Calculated properties

Compound  Symmetry  Theory  Remark  Result
Mg4Ag2Au4InPb  No. 10  PBEsol  -  conventional cell volume 223.8 Å³; number of atoms in the cell 12
Ag4SiSe4  No. 8  r²SCAN  -  conventional cell volume (18 atoms) 410.8 Å³; volume per atom 22.82 Å³
Sn3S2Br2  No. 12  r²SCAN+rVV10  -  conventional cell volume (14 atoms) 396.1 Å³; volume per atom 28.29 Å³
Ar2YInF6  No. 225  HSE06  -  conventional cell volume (40 atoms) 643.6 Å³
Ca2NiZn  No. 38  r²SCAN  -  conventional cell volume (8 atoms) 190.9 Å³
PdAuIn  No. 107  PBEsol  -  conventional cell volume (Z = 2) 103.4 Å³
monoclinic arsenic(III) telluride  -  RPBE  it relaxed far from the starting structure  conventional cell volume (20 atoms) 851.2 Å³; volume per atom 42.56 Å³
BiB2O3F3  No. 1  r²SCAN  -  conventional cell volume 110.6 Å³; number of formula units Z 1; volume per atom 12.29 Å³
Lu2ZrP3  No. 139  r²SCAN  -  conventional cell volume 239.5 Å³; number of atoms in the cell 12
magnesium gallium selenide  No. 227  r²SCAN  -  conventional cell volume 1284 Å³; number of formula units Z 8
W3V2C5  No. 187  optB86b-vdW  -  conventional cell volume (10 atoms) 100.0 Å³
Li2CdTiO4  No. 121  r²SCAN  -  conventional cell volume (Z = 2) 190.2 Å³; volume per atom 11.89 Å³